Simulation summary

When Cs4LiMn3Br12 (space group Im-3m) is calculated with HSE06, the largest sphere-integrated Mn moment magnitude is 4.41 μ_B.
We ran r2SCAN+rVV10 on Ge3F8 (space group P21/c) and found that its average Bader charge of Ge is 2.00 e and its average Bader charge of F is -0.75 e.